Computed values

compound  space group  system  theory  remark  result  experimental value
Rb₂AgHg  P2₁/m, No. 11  -  DFT-r2SCAN  -  ε2 at 0.5 eV excluding the intraband (Drude) term 13; ε2 at 0.75 eV excluding the intraband (Drude) term 7.7; ε2 at 1 eV excluding the intraband (Drude) term 3.5; ε2 at 1.25 eV excluding the intraband (Drude) term 5.6; ε2 at 1.5 eV excluding the intraband (Drude) term 6.5; ε2 at 2 eV excluding the intraband (Drude) term 10  -
TiRh₄Zn₂Mg  P4/mmm, No. 123  -  DFT-PBEsol  -  minimum optical phonon frequency ω_min at the Γ point (imaginary modes negative) 94.68 cm⁻¹; e-ph resistivity at 300 K (I ∥ ab) 9.813 uOhm cm; ρph(300 K) along c 9.835 uOhm cm; electron-phonon coupling strength λ 0.192; electronic mean free path ℓ at 300 K 14.35 nm  -
Fe2B2O5  P-1  -  revTPSS  -  Fe spin moment 3.33 μ_B  -
Rb₂TiBr₄Cl₂  I4/mmm, No. 139  -  DFT-PBEsol  -  E_f -1.73 eV atom⁻¹  -
AsTeSe4  C2/m  (201) surface, ending in half a plane of Se over Te  r²SCAN+rVV10  -  WF 4.95 eV  -
Hf₂VN₄  P1̄, No. 2  -  DFT-r2SCAN  -  calculated bandgap energy 0.00 eV  -
Ba₂RhAuZn₆  Fm3̄m, No. 225  -  DFT-r2SCAN  -  small-sphere absorption in water over the 400–700 nm range 12 μm²/μm³; small-sphere absorption in water over the 700–1350 nm range 7.6 μm²/μm³  -
Ta₂O₅  Cm, No. 8  calculated at 300 K  DFT-r2SCAN  -  a-axis κph within one 100 nm crystallite 2.1 W m-1 K-1; intragrain lattice thermal conductivity along b for a grain size of 100 nm 1.6 W m-1 K-1; intragranular κ_lat along the c axis (grain size 100 nm) 2.7 W m-1 K-1  -
LiHf₄InC₂  P6̄m2, No. 187  -  DFT (LDA)  -  electronic DOS in a window of about ±0.2 eV centered on the Fermi energy 0.536 states/eV per atom  -
ordered AgGa₀.₅Al₀.₅O₂  P3̄m1, No. 164  vacancy on the O sublattice, 2d (1/3, 2/3, z) with z = 0.08  DD-RSH-CAM  further charges may be stable  trap level Et − Ev (1+/2+) 1.50 eV; trap depth Ec − Et (1+/2+) 1.58 eV; trap level Et − Ev (0/1+) 1.97 eV; trap depth Ec − Et (0/1+) 1.10 eV  -
Cd₄OS₃  Pmn2₁, No. 31  F substituting for O, in the growth regime where the defect forms most readily  r²SCAN with HSE06 band edges  -  defect formation energy of the +1 charge state for EF at the valence band edge -1.19 eV  -
Sc₁₂HfIn₃  P4/mmm, No. 123  -  DFT-r2SCAN  -  average Bader charge of Sc 0.87 e; average Bader charge of Hf -2.74 e; average Bader charge of In -2.38 e  -
GaInNAs  Pmn2₁, No. 31  (001) in-plane biaxial strain of -3%  PET-OMat-S (machine-learned potential)  -  minimum optical phonon frequency ω_min at the Γ point (imaginary modes negative) 62.37 cm⁻¹  -
SrZnCl4  I41/a  -  r²SCAN+rVV10  -  C11 65.5 GPa; C12 31.7 GPa; C13 28.2 GPa; C33 57.2 GPa; C44 15.3 GPa; C66 17.8 GPa  -
AgCrTeO6  Cc  at 300 K  DFT-r2SCAN  -  a-axis κph within one 100 nm crystallite 5.4 W m-1 K-1; intragrain lattice thermal conductivity along b for a grain size of 100 nm 4.9 W m-1 K-1; intragranular κ_lat along the c axis (grain size 100 nm) 2.2 W m-1 K-1  -
CHF₂KO₄S₂  P2₁/c, No. 14  -  r²SCAN+rVV10  -  electric field gradient Vzz at K 1.23 ×10²¹ V/m²; asymmetry parameter of the electric field gradient at K 0.91; size of the K NMR quadrupolar coupling CQ 1.80 MHz; highest nuclear quadrupole resonance frequency of potassium 1.01 MHz; electric field gradient Vzz at H 2.81 ×10²¹ V/m²; asymmetry parameter of the electric field gradient at H 0.18  -
AcOBr  P4/nmm, No. 129  hole transport  HSE06 + spin-orbit coupling  -  largest ratio of power factor to scattering time at 300 K 9.6 ×10¹⁰ W/(m K² s); largest ratio of power factor to scattering time at 600 K 25 ×10¹⁰ W/(m K² s); largest ratio of power factor to scattering time at 900 K 40 ×10¹⁰ W/(m K² s)  -
huntite-type YAl₃(BO₃)₄  -  -  DFT-r2SCAN  -  high-frequency dielectric constant ε∞ 3.08; ionic permittivity 7.11; optical index n 1.76; birefringence δ 0.074; optical reflectivity at photon energies below Eg 0.075; αel 17.6 Å³ per formula unit  refractive index = 1.6869 (at 1064 nm, along c), size of the birefringence = 0.068 (single crystal, at 1064 nm)
Bi₂TeSI₂  Pm, No. 6  -  r²SCAN+rVV10 shifted to the HSE06 gap  -  n (λ = 589 nm, E nearly ⊥ ab) 3.44; 589 nm refractive index along an indicatrix axis inclined at 5° to a 3.79; refractive index at 589 nm for light polarized along b 3.84  -
Au₆Ag₅Ge  Immm, No. 71  neutral vacancy on the Ag sublattice (site 2 of 3), supercell of 36 atoms  vdW-DF-C09  -  electronic DOS in a window of about ±0.4 eV centered on the Fermi energy 0.307 states/eV per atom  -
MgB₂C₂  Cmce, No. 64  vacancy on the B sublattice, Wyckoff position 8f (0, 0.09, 0.22)  r²SCAN with HSE06 band edges  further charges may be stable  trap level Et − Ev (2+/3+) 0.73 eV; trap depth Ec − Et (2+/3+) 1.16 eV; trap level Et − Ev (0/2+) 0.92 eV; trap depth Ec − Et (0/2+) 0.97 eV; trap level Et − Ev (1−/0) 0.94 eV; trap depth Ec − Et (1−/0) 0.95 eV  -
Na3MnNp2N6  C2/m  -  DFT-r2SCAN  -  a-axis electron effective mass 1.2 m₀; effective mass of electrons along the crystallographic b axis 2.2 m₀; conduction-band effective mass normal to the (001) plane 25 m₀  -
CuGe2Te4  P-42m  -  r²SCAN+rVV10  -  unscreened plasma energy of the conduction electrons 3.26 eV; lowest bulk plasmon energy 0.81 eV; transparency bandwidth above the plasmon resonance 0.00 eV; solar absorptivity of the opaque material 61 %; daylight transmission at 10 nm thickness 38 %; hyperbolic window width 0.00 eV  -
HfSnO₄  Cmmm, No. 65  -  DFT-HSE06  -  phonon thermal conductivity in the direction of highest conductivity at 300 K from HSE06 Boltzmann transport calculations 47.93 W m-1 K-1  -
ordered Ta₀.₅Nb₀.₅PtZn₄  C2/m, No. 12  -  r²SCAN+SOC  -  E_f -0.12 eV atom⁻¹  -
(110) La₂O surface  P4/mmm, No. 123  -  DFT-r2SCAN  -  surface energy γ 0.69 J/m²  -
V4Mo9N14  P63/m  -  DFT-r2SCAN  -  total magnetic moment per atom 0.00 Bohr magnetons per atom  -
ordered Sc₂Se₁.₅Te₁.₅  R3̄m, No. 166  (0001) in-plane biaxial strain of +0.75%  vdW-DF  -  calculated bandgap energy 0.57 eV  -
(121) V₃CoNi₂Si₃ surface  Pnma, No. 62  -  DFT-r2SCAN  -  WF 4.56 eV  -
CaCu2O4  I41/a  -  DFT-r2SCAN  -  ε(0) 11.6  -
largely disordered Be₃Sc–Al₂O₃ interface, with 2 O/nm² at the interface  -  -  DFT-r2SCAN  a learned potential made the glass  workfunction of the detached gate metal 3.515 eV; unrelaxed work of separation 3.198 J/m²  -
ordered In₀.₈Al₀.₂Sb  I4̄, No. 82  -  DFT-HSE06  -  CBM effective mass 0.04 m₀  -